First-principles data

Pd2HfSn (Pmmn) by DFT (r2SCAN) => density of states at the Fermi level 0.31 per eV per atom
Co5RuGa6 (Cmmm) by DFT (r2SCAN) => density of states at the Fermi level 0.21 per eV per atom
Au4LaCa (I-4m2, No. 119) by DFT (r2SCAN) => density of states at the Fermi level 0.41 per eV per atom
U2Rh2Sn (P4/mbm) by DFT (r2SCAN) => density of states at the Fermi level 1.03 per eV per atom
GaCu8Ca3 (R3m, No. 160) by DFT (r2SCAN) => density of states at the Fermi level 0.43 per eV per atom
PtCa2Ge3 (Cm, No. 8) by DFT (r2SCAN) => density of states at the Fermi level 0.24 per eV per atom
InCd2Ba6 (Fmmm, No. 69) by DFT (r2SCAN) => density of states at the Fermi level 0.83 per eV per atom
RuMg2Sc (Immm, No. 71) by DFT (r2SCAN) => density of states at the Fermi level 0.38 per eV per atom
InMg5 (P-62m, No. 189) by DFT (r2SCAN) => density of states at the Fermi level 0.46 per eV per atom
PdMg2La (Cmcm, No. 63) by DFT (r2SCAN) => density of states at the Fermi level 0.52 per eV per atom
PtPd4CrP (P4/mmm, No. 123) by DFT (r2SCAN) => density of states at the Fermi level 0.43 per eV per atom
WNb3 (Fm-3m, No. 225) by DFT (r2SCAN) => density of states at the Fermi level 1.06 per eV per atom
NbTaSe3 (P21/m, No. 11) by DFT (r2SCAN) => density of states at the Fermi level 0.32 per eV per atom
InAu6Mn (C2/m, No. 12) by DFT (r2SCAN) => density of states at the Fermi level 0.32 per eV per atom
Zr2Te3 (C2/m, No. 12) by r2SCAN+rVV10 => density of states at the Fermi level 0.49 per eV per atom
Pd5Ca (P6/mmm, No. 191) by DFT (r2SCAN) => density of states at the Fermi level 0.89 per eV per atom
ScHf2As3 (C2/m) by DFT (r2SCAN) => density of states at the Fermi level 0.33 per eV per atom
Ti5HfC6 (C2/m, No. 12) by DFT (r2SCAN) => density of states at the Fermi level 0.13 per eV per atom
AlInZn2Zr2 (P-6m2, No. 187) by DFT (r2SCAN) => density of states at the Fermi level 0.34 per eV per atom
InSrBa2 (P4mm, No. 99) by DFT (r2SCAN) => density of states at the Fermi level 0.37 per eV per atom
Zn2Mg9Sr (I41/amd, No. 141) by DFT (r2SCAN) => density of states at the Fermi level 0.34 per eV per atom
Ga2ScLa (Fm-3m, No. 225) by DFT (r2SCAN) => density of states at the Fermi level 0.46 per eV per atom
Ni5BaSi3 (Cmcm, No. 63) by DFT (r2SCAN) => density of states at the Fermi level 0.46 per eV per atom
PdIr3Ca2Ge4 (P-4m2, No. 115) by DFT (r2SCAN) => density of states at the Fermi level 0.57 per eV per atom
Zn5Pd6V (Cmmm, No. 65) by DFT (r2SCAN) => density of states at the Fermi level 0.31 per eV per atom
Cu2Ir2La3Ge4 (Immm, No. 71) by DFT (r2SCAN) => density of states at the Fermi level 0.55 per eV per atom
Pd4Ti2HfAs4 (Pm, No. 6) by DFT (r2SCAN) => density of states at the Fermi level 0.14 per eV per atom
Heusler AlCuAu2 by DFT (r2SCAN) => density of states at the Fermi level 0.25 per eV per atom
CsV2TeO8 (P-3) by DFT (r2SCAN) => density of states at the Fermi level 0.34 per eV per atom
In4IrRh3 (P4/mmm, No. 123) by DFT (r2SCAN) => density of states at the Fermi level 0.28 per eV per atom
Sc3PSe2 (Immm, No. 71) by DFT (r2SCAN) => density of states at the Fermi level 0.43 per eV per atom
Ga2Ni3S2 (R-3m, No. 166) by DFT (r2SCAN) => density of states at the Fermi level 0.48 per eV per atom